When Sn2GeS3 in P-3m1 is calculated with PET-OMat-S (machine-learned potential), the conventional cell volume is 139.8 Å³ and the number of formula units Z is 1. When B4P2AsSb in Pmm2 is calculated with GFN1-xTB (tight binding), the volume of the unit cell is 106.3 Å³ and the number of formula units Z is 1. We ran MACE-MPA-0 (machine-learned potential) on Sr4RhTaO8 in C2/m and found that its volume of the unit cell (Z = 2) is 410.7 Å³ and its volume per atom is 14.67 Å³. We ran r2SCAN on GeP7 in P21/c and found that its cell volume is 693.4 Å³, its number of atoms in the cell is 32 and its volume per atom is 21.67 Å³.